[r²SCAN] Ca3GeN3 (R-3): electronic permittivity = 5.89, ionic permittivity = 7.88, refractive index = 2.43, birefringence = 0.254, reflectance below the gap = 0.173, electronic polarisability = 16.7 Å³ per formula unit